Computed values

r²SCAN gives Lu2Pd2Sn (P4/mbm) a cell volume of 207.4 Å³ and a number of formula units Z of 2. PET-OMat-S (machine-learned potential) predicts that MgPb2S3 (Immm) has a cell volume of 289.0 Å³ and a number of formula units Z of 2. r²SCAN gives Na3GeTe3 (P21/c) a cell volume of 895.7 Å³ and a number of atoms in the cell of 28. GGA-PBEsol predicts that Cu15Ge4 (I-43d) has a cell volume of 923.4 Å³, a number of atoms in the cell of 76 and a volume per atom of 12.15 Å³. GGA-PBEsol gives rock-salt scandium monosulfide a cell volume of 136.3 Å³ and a number of atoms in the cell of 8. r²SCAN gives Ti2ZrAl6 (P6/mmm) a cell volume (9 atoms) of 149.8 Å³ and a volume per atom of 16.65 Å³. GGA-PBEsol predicts that Zr5O2 (C2/c) has a cell volume (Z = 4) of 464.8 Å³. r²SCAN gives Al15Sn8TcO32 (P1) a cell volume of 794.6 Å³ and a number of formula units Z of 1. LDA gives SrCa3Zn2N4 (Amm2) a cell volume of 317.7 Å³ and a number of formula units Z of 2. GGA-PBEsol predicts that UAsTe (P4/nmm) has a cell volume (Z = 2) of 143.4 Å³ and a volume per atom of 23.91 Å³. GGA-PBEsol gives Be2CdZnTe4 (Cm) a cell volume of 418.1 Å³ and a number of atoms in the cell of 16. SevenNet-l3i5 (machine-learned potential) predicts that Fe6ZnGe (P4/mmm) has a cell volume (Z = 1) of 97.44 Å³. GGA-PBEsol predicts that Hf2ZrSiO8 (Pmm2) has a cell volume of 126.0 Å³ and a number of formula units Z of 1. GGA-PBEsol predicts that BaSbH (R3m) has a cell volume (hexagonal axes, 9 atoms) of 260.9 Å³. AM05 gives AuCu (P-6m2) a cell volume of 28.92 Å³, a number of atoms in the cell of 2 and a volume per atom of 14.46 Å³. r2SCAN+U gives SrCa5Mn2As2F10 (R-3m) a cell volume (hexagonal axes) of 981.6 Å³ and a number of formula units Z of 3. r²SCAN predicts that Sr2Pt5Zn5 (Pmmm) has a cell volume (Z = 1) of 219.8 Å³. BEEF-vdW gives Rb2PbSb2 (Ibam) a cell volume of 958.9 Å³ and a number of formula units Z of 4. GGA-PBEsol predicts that Hf2VCr2N5 (R3m) (remark: doubtful) has a cell volume (hexagonal axes) of 289.1 Å³ and a number of formula units Z of 3. GGA-PBEsol gives Pb3MgGeTe5 (R3m) a cell volume (hexagonal axes) of 908.6 Å³, a number of formula units Z of 3 and a volume per atom of 30.29 Å³. SevenNet-l3i5 (machine-learned potential) predicts that Hf2RuAu (Fm-3m) has a cell volume (Z = 4) of 296.4 Å³. GGA-PBEsol gives Zr5Sb4 (P63/mcm) a cell volume of 387.4 Å³ and a number of formula units Z of 2. r2SCAN+rVV10 predicts that TlLaSe4 (P4/nbm) has a cell volume (Z = 2) of 340.1 Å³ and a volume per atom of 28.34 Å³. GFN1-xTB (tight binding) gives NbWSe4 (P2/m) a cell volume (6 atoms) of 105.5 Å³ and a volume per atom of 17.58 Å³.